Computed values

| Crystal | Space group | System | Method | Result |
|---|---|---|---|---|
| tetragonal titanium tantalum germanide (TiTa$_2$Ge$_2$) | P4/mbm | (100)-oriented surface, film thickness 10.1 Å | r²SCAN | electronic density of states near the Fermi level (within about 0.2 eV) 0.713 states/eV per atom |
| rhombohedral Ag-Sn compound Ag$_4$Sn | R-3m | - | HSE | electronic density of states near the Fermi level (within about 0.2 eV) 0.204 states/eV per atom |
| tetragonal Zr-Au-Ag compound Zr$_6$AuAg (100) | I4/mmm | film thickness 11.2 Å | r²SCAN | electronic density of states near the Fermi level (within about 0.2 eV) 1.187 states/eV per atom |
| cubic SrBaHfVO$_6$ | F-43m | - | TPSS | electronic density of states near the Fermi level (within about 0.2 eV) 0.338 states/eV per atom; spin polarization P close to the Fermi level 99.97 %; maximum local spin moment 0.928 μ_B |